First-principles data

r2SCAN run on Mn17Sc2C3 [P1, #1] finished: energy above hull (E_hull) = 80 meV/atom, cohesive energy = 3.96 eV/atom, density of states at the Fermi energy = 0.59 per eV per atom, γ_band = 30.6 mJ/(mol K²), density = 6.04 g cm⁻³
PBEsol+DMFT run on AlOsMoLi [F-43m, #216] finished: electronic specific heat coefficient Cel/T = 0.880 mJ/(mol K²)
r2SCAN run on Al3PtSc4 [P4/mmm, #123] finished: energy above hull (E_hull) = 37 meV/atom, cohesive energy = 4.76 eV/atom, density of states at the Fermi energy = 0.36 per eV per atom, γ_band = 6.80 mJ/(mol K²), density = 5.04 g cm⁻³, E_form (SOC) = -0.684 eV/atom
PBEsol+DMFT run on CuNi3Co2 [P4/mmm, #123] finished: electronic specific heat coefficient Cel/T = 115.92 mJ/(mol K²)
r2SCAN run on NbY4N5 [I4, #79] finished: energy above hull (E_hull) = 73 meV/atom, cohesive energy = 6.45 eV/atom, density of states at the Fermi energy = 0.27 per eV per atom, γ_band = 6.4 mJ/(mol K²), density = 6.30 g cm⁻³
r2SCAN run on Ca2Pd2Au5In [P4/mbm] finished: energy above hull (E_hull) = 65 meV/atom, cohesive energy = 3.77 eV/atom, density of states at the Fermi energy = 0.29 per eV per atom, γ_band = 6.8 mJ/(mol K²), density = 11.68 g cm⁻³, E_form (SOC) = -0.587 eV/atom
r2SCAN run on In3FeSc4 [P4/mmm, #123] finished: energy above hull (E_hull) = 42 meV/atom, cohesive energy = 3.92 eV/atom, density of states at the Fermi energy = 0.55 per eV per atom, γ_band = 10.40 mJ/(mol K²), density = 5.77 g cm⁻³
r2SCAN run on Zn8Ag4Ca [I4/mmm, #139] finished: energy above hull (E_hull) = 81 meV/atom, cohesive energy = 2.04 eV/atom, density of states at the Fermi energy = 0.34 per eV per atom, γ_band = 10.5 mJ/(mol K²), density = 7.51 g cm⁻³